Calculated properties

[PBE] tetragonal SrTiO3 [I4/mcm]: volume of the conventional unit cell = 245.1 Å³, number of formula units Z = 4, volume per atom = 12.25 Å³
[PET-OMat-S (machine-learned potential)] NaCl-type RbH: volume of the conventional unit cell = 221.6 Å³, number of formula units Z = 4
[PBE] cubic Gd2CuSi [Fm-3m]: volume of the conventional unit cell (Z = 4) = 350.2 Å³
[PBEsol] AlB2-type TiB2 [P6/mmm]: volume of the conventional unit cell (3 atoms) = 25.15 Å³
[vdW-DF3-opt1] orthorhombic TaTiMn [Imma]: volume of the conventional unit cell = 174.9 Å³, number of atoms in the cell = 12, volume per atom = 14.58 Å³
[r2SCAN] orthorhombic Hf4O [Cmce]: volume of the conventional unit cell = 364.8 Å³, number of atoms in the cell = 20
[SevenNet-l3i5 (machine-learned potential)] Sn3PbSeS3 [P4/mmm]: volume of the conventional unit cell = 209.4 Å³, number of atoms in the cell = 8
[r2SCAN] triclinic PbMg8Si7F48 [P1]: volume of the conventional unit cell = 713.0 Å³, number of formula units Z = 1, volume per atom = 11.14 Å³